DFT results

PET-OMat-S (machine-learned potential) run on Zn3S4 (space group Fd-3m, #227) finished: volume of the conventional unit cell (Z = 8) = 1062 Å³
r2SCAN+rVV10 run on HgAgKSe2 (space group Cmc2_1, #36) finished: unit-cell volume = 550.4 Å³, number of atoms in the cell = 20
PET-MAD-S 1.6 (machine-learned potential) run on SnSi3 (space group Fmm2, #42) finished: cell volume = 396.2 Å³, number of formula units Z = 4
Stillinger-Weber (force field) run on wurtzite ZnS (space group P63mc) finished: cell volume (Z = 2) = 78.99 Å³
SevenNet-0 (machine-learned potential) run on IrBaCs2O4 (space group I-4m2, #119) (remark: not the ground state) finished: cell volume (Z = 2) = 346.5 Å³, volume per atom = 21.65 Å³
GGA-PBEsol run on Mg5SrTe5Se (space group Cm, #8) finished: unit-cell volume = 635.1 Å³, number of formula units Z = 2, volume per atom = 26.46 Å³
r2SCAN+rVV10 run on Ni2ZrTe3 (space group P21/m) finished: unit cell volume (Z = 2) = 287.4 Å³, volume per atom = 23.95 Å³
r²SCAN run on V5Ta9Ti4Ge6C12 (space group P3m1, #156) finished: unit-cell volume = 444.2 Å³, number of atoms in the cell = 36
rev-vdW-DF2 run on ordered Sn0.4Ge0.3Si0.3 (space group R3m, #160) finished: unit-cell volume (hexagonal axes) = 834.5 Å³, number of atoms in the cell = 30, volume per atom = 27.82 Å³
r2SCAN+D4 run on SbP (space group Cmc21) finished: volume of the conventional unit cell (8 atoms) = 202.9 Å³
r2SCAN+rVV10 run on CrCs2OF3 (space group P2_1/m, #11) finished: unit-cell volume (14 atoms) = 259.3 Å³, volume per atom = 18.52 Å³
r²SCAN run on RuTh2Si3 (space group Imm2, #44) finished: unit cell volume = 247.0 Å³, number of formula units Z = 2
r2SCAN+rVV10 run on NiCu2 (space group P-3m1) finished: unit cell volume (3 atoms) = 32.68 Å³
r²SCAN run on GaP (space group P63/mmc) finished: volume of the unit cell (Z = 2) = 67.64 Å³
GGA-PBEsol run on AlRu3 (space group Fm-3m, #225) finished: unit cell volume (Z = 4) = 217.6 Å³
GGA-PBEsol run on Hf4PdZn (space group Cmmm) finished: cell volume = 227.7 Å³, number of formula units Z = 2
PET-OMat-S (machine-learned potential) run on ordered PdNiAs0.5P0.5 (space group P4mm, #99) finished: volume of the conventional unit cell = 82.21 Å³, number of atoms in the cell = 6
r2SCAN+U run on TiCrCaSrO6 (space group C2/c, #15) finished: cell volume = 448.8 Å³, number of formula units Z = 4, volume per atom = 11.22 Å³
PET-OMat-S+D3(BJ) (machine-learned potential) run on LaNa2SbTe3S (space group Pm, #6) finished: cell volume V (Z = 1) = 238.4 Å³
r²SCAN run on Fe4CN3 (space group P-43m, #215) finished: volume of the conventional unit cell = 85.20 Å³, number of formula units Z = 1
WC run on SnGe2Si (space group Pmm2, #25) finished: cell volume = 99.56 Å³, number of formula units Z = 1
MACE-MPA-0+D3(BJ) (machine-learned potential) run on AlIn2TeSe2 (space group Cm, #8) finished: conventional cell volume = 725.8 Å³, number of atoms in the cell = 24
LDA run on vacancy-ordered double perovskite Rb2WCl6 (space group Fm-3m) finished: cell volume V (Z = 4) = 870.1 Å³, volume per atom = 24.17 Å³
PET-MAD-S 1.6 (machine-learned potential) run on Hf2ZrN2 (space group R3m) finished: volume of the unit cell (hexagonal axes) = 211.5 Å³, number of formula units Z = 3
GGA-PBEsol run on Ru3Nb2TaGeSi2 (space group Amm2, #38) finished: unit-cell volume = 265.2 Å³, number of atoms in the cell = 18
rev-vdW-DF2 run on Os2KO6 (space group Fd-3m, #227) finished: volume of the unit cell (Z = 8) = 1043 Å³
GGA-PBEsol run on MnBeS2 (space group I-42d, #122) finished: volume of the conventional unit cell (Z = 4) = 265.7 Å³
HSE06+D3 run on Ga3CuAs2Te2 (space group Fmm2, #42) finished: unit cell volume (32 atoms) = 773.4 Å³, volume per atom = 24.17 Å³
r²SCAN run on Ni2CuCl7 (space group P-3, #147) finished: cell volume = 460.4 Å³, number of formula units Z = 2
r²SCAN run on Ag7MgBa2 (space group P-4m2, #115) finished: cell volume V (Z = 1) = 252.2 Å³, volume per atom = 25.22 Å³
r2SCAN+rVV10 run on orthorhombic PdSe2 finished: conventional cell volume = 263.2 Å³, number of atoms in the cell = 12
GGA-PBE run on RuAl3La2 (space group R-3m, #166) finished: conventional cell volume (hexagonal axes) = 377.5 Å³, number of atoms in the cell = 18